Computed values

* V<sub>4</sub>As<sub>2</sub>CN [#164]: r²SCAN volume of the unit cell 93.65 Å³, number of atoms in the cell 8
* Rb<sub>2</sub>PdH<sub>6</sub> [#225]: r2SCAN+D3(BJ)-ATM volume of the unit cell 603.4 Å³, number of formula units Z 4, volume per atom 16.76 Å³
* ZnSbAs [#156]: optPBE-vdW volume of the unit cell (3 atoms) 68.97 Å³
* Pd<sub>7</sub>O<sub>8</sub> [#200]: r²SCAN unit cell volume 182.6 Å³, number of atoms in the cell 15, volume per atom 12.17 Å³